r2SCAN run on V64Al31GeC32 (space group P-6m2) finished: total magnetic moment per atom = 0.00 μB per atom
r2SCAN run on monoclinic Sr3UZr2N6 (space group C2/m, monoclinic) finished: total magnetic moment per atom = 0.00 μB per atom
r2SCAN run on tetragonal DyPaNi2B8 (space group I4/mmm, tetragonal) (remark: 4f moments left out) finished: total magnetic moment per atom = 0.00 μB per atom
BEEF-vdW run on Rh2Ni2Cu3 (space group C2/m) finished: total magnetic moment per atom = 0.35 μB per atom
r2SCAN+rVV10 run on Tl3USe4 (space group P2/c) finished: total magnetic moment per atom = 0.00 μB per atom
r2SCAN run on tetragonal Zr2Co2Pt (space group P4/mbm, tetragonal) finished: total magnetic moment per atom = 0.28 μB per atom
r2SCAN+U run on orthorhombic Cs2RbCo2F7 (space group Imm2, orthorhombic) finished: total magnetic moment per atom = 0.00 μB per atom
r2SCAN run on tetragonal CoPt2 (space group I4/mmm, tetragonal) finished: total magnetic moment per atom = 0.92 μB per atom
optB86b-vdW run on rhombohedral Sr2IrAl (space group R3m, rhombohedral) finished: total magnetic moment per atom = 0.00 μB per atom
r2SCAN run on rhombohedral ZnAlSbTe (space group R3m, rhombohedral) finished: total magnetic moment per atom = 0.00 μB per atom
r2SCAN run on tetragonal Ta4CrSi3 (space group I4/mcm, tetragonal) finished: total magnetic moment per atom = 0.00 μB per atom
r2SCAN+rVV10 run on Y2CuSi (space group Amm2) (remark: the magnetic order is undecided) finished: total magnetic moment per atom = 0.09 μB per atom